Calculated properties

Q: What does r2SCAN+rVV10 give for La3FeBi (space group Amm2)?
A: The hull distance is 126 meV per atom, the cohesive energy of the solid is 4.46 eV per atom, the density of states at the Fermi level is 0.64 per eV per atom, the Sommerfeld constant without mass enhancement is 7.55 mJ/(mol K²), the ρ is 7.56 g/cc and the formation enthalpy with spin-orbit coupling is -0.422 eV per atom.

Q: What does r²SCAN give for CaYS2 (space group P6_3/mmc, No. 194)?
A: The hull distance is 73 meV per atom, the cohesive energy of the solid is 5.32 eV per atom, the density of states at the Fermi level is 0.34 per eV per atom, the Sommerfeld constant without mass enhancement is 3.24 mJ/(mol K²) and the ρ is 3.63 g/cc.

Q: What does r²SCAN give for EuDyAgS3 (space group C2/m, No. 12)?
A: The hull distance is 18 meV per atom, the density of states at the Fermi level is 0.24 per eV per atom, the Sommerfeld constant without mass enhancement is 3.42 mJ/(mol K²), the ρ is 6.35 g/cc and the net magnetisation (Dy-4f moments not included) is 0.00 μB per formula unit.

Task: estimate the r²SCAN result for Hf2RuGe2 (space group P4/mbm, No. 127).
Answer: hull distance 38 meV per atom, cohesive energy of the solid 6.08 eV per atom, density of states at the Fermi level 0.28 per eV per atom, Sommerfeld constant without mass enhancement 3.25 mJ/(mol K²), ρ 11.78 g/cc and formation enthalpy with spin-orbit coupling -0.729 eV per atom

Q: What does r²SCAN give for CaLaPd8B2 (space group P6/mmm, No. 191)?
A: The hull distance is 0.0 meV per atom, the cohesive energy of the solid is 4.92 eV per atom, the density of states at the Fermi level is 0.22 per eV per atom, the Sommerfeld constant without mass enhancement is 6.1 mJ/(mol K²) and the ρ is 8.99 g/cc.

Task: estimate the r²SCAN result for (O2)Zn2F5 (space group Cmmm, No. 65).
Answer: hull distance 41 meV per atom, cohesive energy of the solid 3.15 eV per atom, density of states at the Fermi level 0.39 per eV per atom, Sommerfeld constant without mass enhancement 8.28 mJ/(mol K²) and ρ 4.16 g/cc

Task: estimate the r²SCAN result for Y3PtAg2 (space group P-3m1, No. 164).
Answer: hull distance 14 meV per atom, cohesive energy of the solid 4.62 eV per atom, density of states at the Fermi level 0.49 per eV per atom, Sommerfeld constant without mass enhancement 6.96 mJ/(mol K²), ρ 8.25 g/cc and formation enthalpy with spin-orbit coupling -0.656 eV per atom

Q: What does r²SCAN give for AcMg2Ag (space group Cmcm, No. 63)?
A: The hull distance is 0.0 meV per atom, the cohesive energy of the solid is 2.68 eV per atom, the density of states at the Fermi level is 0.56 per eV per atom, the Sommerfeld constant without mass enhancement is 5.28 mJ/(mol K²), the ρ is 5.89 g/cc and the formation enthalpy with spin-orbit coupling is -0.230 eV per atom.

Q: What does r²SCAN give for MgTaIr2 (space group Pmmm, No. 47)?
A: The hull distance is 52 meV per atom, the cohesive energy of the solid is 6.60 eV per atom, the density of states at the Fermi level is 0.46 per eV per atom, the Sommerfeld constant without mass enhancement is 4.32 mJ/(mol K²), the ρ is 15.77 g/cc and the formation enthalpy with spin-orbit coupling is -0.616 eV per atom.

Q: What does r²SCAN give for CuAg4Ga4 (space group I4/mmm)?
A: The hull distance is 107 meV per atom, the cohesive energy of the solid is 2.90 eV per atom, the density of states at the Fermi level is 0.28 per eV per atom, the Sommerfeld constant without mass enhancement is 6.03 mJ/(mol K²) and the ρ is 8.78 g/cc.

Task: estimate the r²SCAN result for Ti10FeSb5 (space group I422, No. 97).
Answer: hull distance 0.0 meV per atom, cohesive energy of the solid 4.54 eV per atom, density of states at the Fermi level 0.74 per eV per atom, Sommerfeld constant without mass enhancement 28.0 mJ/(mol K²), ρ 6.62 g/cc and formation enthalpy with spin-orbit coupling -0.527 eV per atom

Task: estimate the r²SCAN result for HfZn3Ga3 (space group R-3m, No. 166).
Answer: hull distance 47 meV per atom, cohesive energy of the solid 2.95 eV per atom, density of states at the Fermi level 0.27 per eV per atom, Sommerfeld constant without mass enhancement 4.48 mJ/(mol K²), ρ 7.82 g/cc and formation enthalpy with spin-orbit coupling -0.193 eV per atom